Simulation summary

* CaIn₂ [P6₃/mmc, #194]: GGA-PBEsol cell volume 156.9 Å³, number of atoms in the cell 6
* Al₂AsSb [I4̄2d, #122]: PET-MAD-S 1.6 (machine-learned potential) cell volume 417.1 Å³, number of formula units Z 4, volume per atom 26.07 Å³
* TlPbBr₃ [Pnma, #62]: GGA-PBE cell volume (20 atoms) 723.5 Å³
* CdSnO₃ (cadmium metastannate) [R3c, #161]: PBEsol+D3 cell volume (hexagonal axes) 377.6 Å³, number of atoms in the cell 30
* NiCoMn₂Se₄ [P1, #1]: r²SCAN cell volume (8 atoms) 180.4 Å³
* ordered PdIn₀.₅Al₀.₅ [P2₁, #4]: r²SCAN cell volume 259.0 Å³, number of atoms in the cell 16
* ordered Sr₀.₅Ca₁.₅Zn [P4mm, #99]: GGA-PBEsol cell volume (6 atoms) 182.8 Å³
* AgLiSe [F4̄3m, #216]: GGA-PBE cell volume 246.0 Å³, number of atoms in the cell 12
* X1-lutetium monosilicate: r²SCAN cell volume (Z = 4) 388.5 Å³
* Sc₃InAl₂N₆ [Amm2, #38]: GGA-PBEsol cell volume 253.4 Å³, number of formula units Z 2
* LaIr3B2 [P6/mmm]: r2SCAN+rVV10 cell volume (Z = 1) 82.62 Å³
* 2D layered caesium antimony iodide: SevenNet-l3i5 (machine-learned potential) cell volume (14 atoms) 705.9 Å³
* ScZrRuCu [F4̄3m, #216]: r²SCAN cell volume (Z = 4) 272.0 Å³, volume per atom 17.00 Å³
* Cr3Si-type trimolybdenum silicide: LAK cell volume 120.1 Å³, number of atoms in the cell 8
* WMo3 [P2/m]: EAM (force field) cell volume (4 atoms) 63.00 Å³, volume per atom 15.75 Å³
* Cs6TlTe2 [Immm]: GGA-PBE cell volume (18 atoms) 1160 Å³